DFT results

Crystal, Symmetry, Theory, Result
Ni₂As, No. 129, r2SCAN, unscreened plasma energy of free electrons 5.06 eV; least unscreened plasma energy over polarisations 4.63 eV; lowest plasmon 18.56 eV; plasmonic quality −ε1/ε2 at 633 nm 0.23; sunlight absorbed by an opaque piece 41 %; daylight through a 10 nm film 30 %
ZrNiAs, No. 187, r2SCAN, unscreened plasma energy of free electrons 4.19 eV; least unscreened plasma energy over polarisations 4.02 eV; lowest plasmon 17.45 eV; sunlight absorbed by an opaque piece 52 %; daylight through a 10 nm film 28 %; width of hyperbolic range 0.00 eV
Mo₅As₄, No. 87, r2SCAN, unscreened plasma energy of free electrons 3.34 eV; least unscreened plasma energy over polarisations 2.40 eV; lowest plasmon 22.70 eV; sunlight absorbed by an opaque piece 47 %; daylight through a 10 nm film 23 %; width of hyperbolic range 0.00 eV
Ca₄AgIn, No. 11, r2SCAN, unscreened plasma energy of free electrons 2.33 eV; least unscreened plasma energy over polarisations 2.04 eV; lowest plasmon 9.90 eV; plasmonic quality −ε1/ε2 at 633 nm 0.85; sunlight absorbed by an opaque piece 35 %; daylight through a 10 nm film 43 %
Am₃Si₄, No. 71, r2SCAN, unscreened plasma energy of free electrons 2.78 eV; least unscreened plasma energy over polarisations 1.89 eV; lowest plasmon 14.20 eV; sunlight absorbed by an opaque piece 53 %; daylight through a 10 nm film 30 %; width of hyperbolic range 0.00 eV
CuNiF₂, No. 166, r²SCAN+U+rVV10, unscreened plasma energy of free electrons 3.81 eV; least unscreened plasma energy over polarisations 0.16 eV; lowest plasmon 3.83 eV; interband onset 0.76 eV; width of clear window above plasmon 1.74 eV; plasmonic quality −ε1/ε2 at 633 nm 0.30
Y2AsTe, P63/mmc, r²SCAN+rVV10, unscreened plasma energy of free electrons 3.48 eV; least unscreened plasma energy over polarisations 1.31 eV; lowest plasmon 16.04 eV; sunlight absorbed by an opaque piece 62 %; daylight through a 10 nm film 46 %; width of hyperbolic range 0.61 eV
SrCaAg2, P4/mmm, r2SCAN, unscreened plasma energy of free electrons 5.68 eV; lowest plasmon 7.13 eV; plasmonic quality −ε1/ε2 at 633 nm 0.18; sunlight absorbed by an opaque piece 35 %; daylight through a 10 nm film 40 %; width of hyperbolic range 0.00 eV
BaIr₃Ga₂, No. 191, r2SCAN, unscreened plasma energy of free electrons 5.64 eV; least unscreened plasma energy over polarisations 4.04 eV; lowest plasmon 12.52 eV; plasmonic quality −ε1/ε2 at 633 nm 0.75; sunlight absorbed by an opaque piece 34 %; daylight through a 10 nm film 36 %
HfZrCoRh, No. 216, r2SCAN, unscreened plasma energy of free electrons 4.35 eV; lowest plasmon 12.73 eV; sunlight absorbed by an opaque piece 45 %; daylight through a 10 nm film 30 %; mean interband ε2 from 800 to 2500 nm 34
MgPd₅Au₆, No. 65, r2SCAN, unscreened plasma energy of free electrons 5.64 eV; least unscreened plasma energy over polarisations 4.94 eV; plasmonic quality −ε1/ε2 at 633 nm 0.47; sunlight absorbed by an opaque piece 35 %; daylight through a 10 nm film 30 %; width of hyperbolic range 0.00 eV
BaPtBr₅, No. 15, r²SCAN+rVV10, unscreened plasma energy of free electrons 2.51 eV; least unscreened plasma energy over polarisations 0.07 eV; lowest plasmon 2.32 eV; width of clear window above plasmon 0.35 eV; sunlight absorbed by an opaque piece 66 %; daylight through a 10 nm film 84 %